WC run on cubic PtScLiSi (space group F-43m, cubic) finished: min. optical phonon freq. at Γ (imag. as negative) = 186.2 1/cm
DFT-r2SCAN run on hexagonal LuSrGe4N7 (space group P63mc, hexagonal) finished: mn* parallel to the (001) plane = 0.25 m_0, electron mass parallel to the c-axis = 0.31 m_0
DFT-HSE06 run on monoclinic Sn3Zn2O8 (space group C2/m, monoclinic) finished: calculated energy band gap = 3.13 eV
r²SCAN shifted to the HSE06 gap run on orthorhombic bismuth tantalate (space group Pnc2, orthorhombic) finished: static refractive index n(0) = 2.27, optical dielectric constant = 5.15, refractive index n (λ = 589 nm) = 2.34, long-wavelength Δn = 0.207, refractive-index anisotropy at 589 nm = 0.237, constringence = 24
DFT (LDA) run on hexagonal Ni5Fe (space group P-62m, hexagonal) finished: density of electronic states g(E) within roughly 0.2 eV on either side of the Fermi level = 1.057 states/eV per atom, spin polarization P close to the Fermi level = -68.15 %, highest spin magnetic moment among all atomic sites = 2.596 μ_B
Eliashberg theory (on r²SCAN's linear response, with PBEsol's spin-orbit correction) run on tetragonal HgPd9Hf2 (space group P4/mmm, tetragonal) finished: γ (r2SCAN, with SOC correction if any) = 8.12 mJ/(mol K²), anisotropic Eliashberg Tc (r2SCAN, with any spin-orbit correction) = 0.0 K, EPC constant λ = 0.12, isotropic Eliashberg Tc = 0.0 K, λ⟨ω²⟩ (r2SCAN, with any SOC correction) = 27 meV², ω_log (r2SCAN, with any SOC correction) = 13.6 meV
PET-MAD-S 1.6 (machine-learned potential) run on rhombohedral AlAuS2 (space group R-3m, rhombohedral) finished: GH = 30.66 GPa, VRH-averaged elastic modulus E = 81.91 GPa, elastic stiffness coefficient c11 = 117.4 GPa, elastic stiffness coefficient c12 = 35.27 GPa, elastic stiffness coefficient c13 = 48.45 GPa, elastic stiffness coefficient c33 = 333.3 GPa
rev-vdW-DF2 run on TeSe (space group P1), +0.5% uniaxial strain along [100] (remark: doubtful: it relaxed to a cell whose proportions differ from the given one's by over 8%) finished: total energy per atom referenced to zero strain = 0.043 meV/atom, uniaxial stress σ (positive in tension) = 0.129 GPa
r²SCAN+rVV10 run on monoclinic GaC4N2H4Cl3 (space group C2/c, monoclinic) finished: Ga RMS displacement per axis at 0 K = 0.048 Å, C RMS displacement per axis at 0 K = 0.070 Å, N RMS displacement per axis at 0 K = 0.063 Å, H RMS displacement per axis at 0 K = 0.141 Å, Cl RMS displacement per axis at 0 K = 0.068 Å
r²SCAN+rVV10 with HSE06 band edges run on t-selenium, vacancy (Va(Se)), defect formation energy minimized over growth conditions (remark: From another starting structure this defect rearranged the whole cell, so a lower form exists, its energies are upper limits, and its levels may be wrong) finished: E_f(q = +2, EF = E_VBM) = 1.24 eV, E_f(q = +1, EF = E_VBM) = 1.17 eV, E_f(q = 0, EF = E_VBM) = 1.38 eV, E_f(q = -1, EF = E_VBM) = 1.88 eV, E_f(q = -2, EF = E_VBM) = 2.92 eV
DFT-r2SCAN run on TiMnRuIr (space group F-43m) finished: N(EF) with SOC = 0.82 per eV per atom, cohesive energy including spin-orbit coupling = 5.72 eV/atom
r²SCAN and r²SCAN+rVV10 run on monoclinic SnBa2Se2S2 (space group P21/m, monoclinic) finished: highest longitudinal-optic (LO) polar mode frequency = 377 1/cm
DFT-HSE06 run on ZrO2 (space group P42/nmc), N on O's site (remark: further charges may be stable) finished: charge-state transition level (3+/+) referenced to the VBM = 2.07 eV, charge-state transition level (3+/+) under the CBM = 3.65 eV, charge-state transition level (+/-) referenced to the VBM = 2.43 eV, charge-state transition level (+/-) under the CBM = 3.28 eV
r²SCAN+U shifted to the HSE06 gap run on triclinic Cr4Si4O13 (space group P-1, triclinic) finished: 589 nm refractive index along an indicatrix axis inclined at 15° to b = 1.84, 589 nm index of refraction with vibration direction nearly normal to (001) = 1.86, a-axis refractive index at 589 nm = 2.06
r²SCAN+rVV10 run on triclinic C14H11BrClNO (space group P-1, triclinic) finished: m*_DOS (electrons) = 6.4 m_0, conduction band effective density of states Nc at 300 K = 4e+20 cm⁻³, ΔE to next CB = 0.19 eV, mh = 2.5 m_0, mdh* = 7.3 m_0, effective density of states at the valence band edge at 300 K = 5e+20 cm⁻³
r²SCAN+U run on Fe6OF11 (space group P1) finished: elastic stiffness C24 = -13.1 GPa, elastic stiffness C25 = -3.5 GPa, elastic stiffness C26 = 1.0 GPa, elastic stiffness C34 = -10.5 GPa, elastic stiffness C35 = 2.1 GPa, elastic stiffness C36 = -1.0 GPa
r²SCAN+rVV10 run on trigonal InGeAsS (space group P3m1, trigonal) finished: In phonon band center = 120 1/cm, Ge phonon band center = 183 1/cm, As phonon band center = 165 1/cm, S phonon band center = 246 1/cm
r²SCAN + spin-orbit coupling run on Y(SeO3)F (space group P21/m), holes finished: S (300 K, doping 1e+18 cm⁻³) = 675 uV/K, S (300 K, doping 1e+19 cm⁻³) = 477 uV/K, S (300 K, doping 1e+20 cm⁻³) = 281 uV/K, S (300 K, doping 1e+21 cm⁻³) = 108 uV/K
DFT-r2SCAN run on monoclinic Sr2AgAs2O8 (space group C2/m, monoclinic) finished: calculated minimum direct band gap = 0.96 eV
DFT-PBEsol run on tetragonal CuKI2 (space group I-42d, tetragonal) (remark: doubtful: it relaxed to a cell whose proportions differ from the given one's by over 8%) finished: min. optical phonon freq. at Γ (imag. as negative) = 24.19 1/cm, ε∞ (isotropic average) = 4.446, mean long-wavelength refractive index = 2.108
DFT-r2SCAN run on SnGeTe2 (space group P21/m), (001) surface finished: γ_surf = 0.19 J/m²
r²SCAN with HSE06 band edges run on cubic ZrPtBa2O6 (space group Fm-3m, cubic), vacant Zr site (Va(Zr)) (remark: further charges may be stable) finished: ZPL energy for electron capture by the -3 charge state = 2.12 eV, relaxation energy E_rel (electron capture, initial charge -3) = 0.59 eV, mean phonon energy ħω for electron capture at q = -3 = 75 meV, lower bound on the electron–phonon coupling strength (Huang–Rhys S) for electron capture at defect charge -3 = 7.9, classical nonradiative multiphonon (NMP) barrier for electron capture in charge state -3 = 0.98 eV, luminescence band maximum for radiative capture of an electron by the defect with charge -3 = 1.52 eV
DFT-r2SCAN run on orthorhombic potassium monofluorophosphate (space group Pnma, orthorhombic) finished: mean atoms-in-molecules (AIM) charge on K = 0.89 e, mean atoms-in-molecules (AIM) charge on P = 3.84 e, mean atoms-in-molecules (AIM) charge on O = -1.58 e, mean atoms-in-molecules (AIM) charge on F = -0.86 e
DFT-r2SCAN run on diamond (carbon), As–Be defect pair (As(C)–Be(C)) finished: lowest total energy found for defects 2.52 Å apart minus that of the nearest pair in the -1 charge state = 0.00 eV, lowest total energy found for defects 2.95 Å apart minus that of the nearest pair in the -1 charge state = 0.37 eV, lowest total energy found for defects 3.56 Å apart minus that of the nearest pair in the -1 charge state = 0.82 eV